Compound  Space group  Method  Result
Li5ZrP3  C2/c  DFT-PBE  volume of the unit cell 642.8 Å³; number of formula units Z 4; volume per atom 17.85 Å³
SbSO  I4/mmm, #139  DFT (LDA)  volume of the unit cell (Z = 4) 204.0 Å³
KGaSnSe4  I222  DFT-PBEsol  unit cell volume (14 atoms) 425.9 Å³; volume per atom 30.42 Å³
NaCl-type thallous bromide  -  DFT-PBE  unit cell volume 308.2 Å³; number of formula units Z 4; volume per atom 38.52 Å³
MnTiTe2  P4/mmm  r²SCAN+rVV10  cell volume (Z = 2) 211.8 Å³
Hf6PtSn  R-3  PET-MAD-S 1.6 (machine-learned potential)  unit cell volume (hexagonal axes, 24 atoms) 490.2 Å³
cubic hafnium dioxide  -  DFT-PBE  unit-cell volume (12 atoms) 132.1 Å³
spinel magnesium scandium selenide  -  DFT-r2SCAN  volume of the conventional unit cell (Z = 8) 1396 Å³
Ni$_2$Sc$_2$B$_2$C$_3$  I4/mmm, #139  DFT-r2SCAN  volume of the unit cell 186.7 Å³; number of formula units Z 2; volume per atom 10.37 Å³
Cs$_2$TeCl$_4$Br$_2$  I4/mmm, #139  DFT (LDA)  unit cell volume (18 atoms) 538.4 Å³
dirubidium oxide  R$\bar{3}$m, #166  DFT-PBE  cell volume V (hexagonal axes) 311.0 Å³; number of formula units Z 3
Mo$_4$TaS$_6$Se$_4$  P3m1, #156  rev-vdW-DF2  unit-cell volume 282.4 Å³; number of formula units Z 1